We ran PBEsol on SnAl2GeP4 (Amm2) (Amm2 order with 0% unlike pairs) and found that its density of states within about 0.4 eV of the Fermi level is 0.160 states/eV per atom and its energy relative to the Fmm2 order is 2.135 meV/atom.

When SrNi4SbAs2 (P4/mmm, no. 123) is calculated with r2SCAN+rVV10, the density of states within about 0.4 eV of the Fermi level is 0.733 states/eV per atom.

When a neutral Ga-on-As antisite (site 4 of 4) in Ga3B5N4As4 (Cm) (32-atom cell) is calculated with r²SCAN, the density of states within about 0.4 eV of the Fermi level is 0.056 states/eV per atom.

When In_{Cr}^{0} in CrPd6In (P4/mmm, no. 123) (supercell size: 32 atoms) is calculated with LDA, the density of states within about 0.4 eV of the Fermi level is 0.882 states/eV per atom, the spin polarisation near the Fermi level is 10.54 %, the net spin moment of the cell is 2.898 μB and the largest spin moment on one atom is 2.885 μB.

When PbSiTe3 (P-31m) is calculated with r2SCAN+rVV10+SOC, the density of states within about 0.4 eV of the Fermi level is 0.467 states/eV per atom.

We ran OFR2 on ZrTiSe4 (P2/m, no. 10) and found that its density of states within about 0.4 eV of the Fermi level is 0.236 states/eV per atom.

We ran r²SCAN on PbHg3Te4 (Cm) (remark: doubtful: a label or description may not fit the structure that was computed) and found that its density of states within about 0.4 eV of the Fermi level is 0.221 states/eV per atom and its energy relative to the Amm2 order is -0.292 meV/atom.

When FePdSe4 (P21/c) is calculated with TASK, the density of states within about 0.4 eV of the Fermi level is 0.602 states/eV per atom.

When V_{Si}^{0} in Ba2Ir2SnSi (P4mm, no. 99) (supercell size: 24 atoms) is calculated with PBEsol, the density of states within about 0.4 eV of the Fermi level is 0.670 states/eV per atom.

When MgNd2CoCd (P4/mmm, no. 123) is calculated with r²SCAN (remark: doubtful: the cell isn't fully relaxed), the density of states within about 0.4 eV of the Fermi level is 1.059 states/eV per atom, the spin polarisation near the Fermi level is 40.20 % and the largest spin moment on one atom is 2.972 μB.

When a neutral Pt vacancy (site 1 of 4) in Pt2Cu (P3m1) (36-atom cell) is calculated with PBEsol, the density of states within about 0.4 eV of the Fermi level is 0.846 states/eV per atom.

When Rh3Ni3Ag2Al8 (P4/mmm, no. 123) (at the lattice parameters of Rh3Ni3Cu2Al8) is calculated with WC, the density of states within about 0.4 eV of the Fermi level is 0.393 states/eV per atom.

We ran vdW-DF3-opt1 on 4Hb-TaS2 (P63/mmc) (+0.5% biaxial strain in the (0001) plane) and found that its density of states within about 0.4 eV of the Fermi level is 0.529 states/eV per atom, its energy relative to the unstrained cell is 0.657 meV/atom and its mean in-plane stress, positive in tension is 1.216 GPa.

We ran r2SCAN+rVV10 on NiSe2 (Pa-3) and found that its density of states within about 0.4 eV of the Fermi level is 0.642 states/eV per atom.

We ran optB88-vdW on Au_{Pt} in skutterudite SrPt4Ge12 (with 25% gold) (remark: doubtful: the average over energy may be far from the value at the Fermi level itself, and can even change the other way) and found that its density of states within about 0.4 eV of the Fermi level is 0.478 states/eV per atom.

We ran PBEsol on Ba2NiP (R3m) and found that its density of states within about 0.4 eV of the Fermi level is 0.664 states/eV per atom.